First-principles data

r2SCAN+rVV10 gives CaSr4S5 (space group I4/mmm) a formation energy relative to the convex hull of 15 meV/atom, a cohesive energy of the solid of 5.01 eV/atom and a crystal density of 3.46 g/cm3.

HSE06 with spin–orbit coupling predicts that the Cd0.4375Mg0.5625Se0.625Te0.375/Hg0.375Cd0.625S0.625Te0.375 interface, pseudomorphic on GaSb(001) has a band offset CBM(Hg0.375Cd0.625S0.625Te0.375) − CBM(Cd0.4375Mg0.5625Se0.625Te0.375) of -1.026 eV, a band offset VBM(Cd0.4375Mg0.5625Se0.625Te0.375) − VBM(Hg0.375Cd0.625S0.625Te0.375) of -0.240 eV, a calculated bandgap of Cd0.4375Mg0.5625Se0.625Te0.375 of 2.022 eV and a calculated bandgap of Hg0.375Cd0.625S0.625Te0.375 of 0.756 eV.

r2SCAN gives LaY2Ru2 (space group P4/mbm) an unscreened Drude plasma energy of 3.20 eV, a minimum unscreened plasma energy over polarizations of 2.71 eV, a ħω of the lowest plasmon of 10.04 eV, a solar absorptance of an opaque sample of 39 %, a light transmittance τ_v of a 10 nm layer of 18 % and a spectral width of the hyperbolic regime of 0.00 eV.

r2SCAN with spin–orbit coupling predicts that electron transport in Sr2BaSb2 (space group P-3m1) has a thermoelectric power (TEP) at 300 K with doping of 1e+18 per cubic centimetre of -535 μV/K, a thermoelectric power (TEP) at 300 K with doping of 1e+19 per cubic centimetre of -338 μV/K, a thermoelectric power (TEP) at 300 K with doping of 1e+20 per cubic centimetre of -158 μV/K and a thermoelectric power (TEP) at 300 K with doping of 1e+21 per cubic centimetre of -54 μV/K.

rev-vdW-DF2 gives AlNiCl6 (space group C2/m) a density of states within about 0.4 eV of the Fermi energy of 0.356 states/eV per atom, a spin polarisation of the electronic states near the Fermi level of 82.08 % and a maximum atom-resolved spin moment of 0.676 μ_B.

r2SCAN gives Ti2CoGa3 (space group P63/mmc) a partial DOS of Ti 3d states at E_F per eV and Ti atom of 0.65, a partial DOS of Co 3d states at E_F per eV and Co atom of 0.57, a partial DOS of Ga 4s states at E_F per eV and Ga atom of 0.014 and a partial DOS of Ga 4p states at E_F per eV and Ga atom of 0.11.

GFN1-xTB (tight binding) predicts that AlBi3Se6 (space group R3m) has a lowest zone-centre optic mode frequency (negative when imaginary) of 11.17 cm-1.

MACE-MPA-0 (machine-learned potential) predicts that Al3Rh2Fe (space group P4/mmm) has a heat of formation of -0.86 eV/atom.

r2SCAN gives IrRh4Ni5 (space group C2/m) an electronic density of states N(E_F) with SO coupling of 1.07 per eV per atom and a cohesive energy with SOC of 5.00 eV/atom.

r2SCAN gives Al8IrSc2 (space group P4/mmm) a Re ε_r at 633 nm wavelength of 3.6 and an ε_2 at 633 nm of 26.

r2SCAN predicts that Hf3Mg in contact with amorphous Al2O3 (remark: a learned potential made the glass) has a Φ_m of the separated electrode of 3.493 eV and an unrelaxed work of separation of 3.000 J/m2.

r2SCAN+U+rVV10 and HSE06 predicts that Ni(HSeO3)2·4H2O (space group C2/c) has a total (electronic + ionic) dielectric constant of 5.6.

HSE06 predicts that PdFe2Sr3O9 (space group P-3m1) has a calculated E_g (one spin channel) of 2.04 eV.

r2SCAN+U gives V2HfO6 (space group Cm) a maximum local spin magnetic moment μ_spin within a sphere of 0.76 μ_B.

r2SCAN gives BaAlH5 (space group Pna21) a formation energy relative to the convex hull of 0.0 meV/atom, a cohesive energy of the solid of 2.91 eV/atom and a crystal density of 3.43 g/cm3.

HSE06 predicts that the vacancy–strontium complex (V(O)–Sr(Hf)) in hafnium zirconate (space group Pc) (ordered alloy) has a binding energy (energy cost of separating the pair) for (Sr(Hf)-V(O))^{×} formed from Sr(Hf)′′ + V(O)^{••} of 1.78 eV, a binding energy (energy cost of separating the pair) for (Sr(Hf)-V(O))′ formed from Sr(Hf)′′ + V(O)^{•} of 1.29 eV, a binding energy (energy cost of separating the pair) for (Sr(Hf)-V(O))′′ formed from Sr(Hf)′′ + V(O)^{×} of 0.36 eV and a binding energy (energy cost of separating the pair) for (Sr(Hf)-V(O))′′′′ formed from Sr(Hf)′′ + V(O)′′ of -0.01 eV.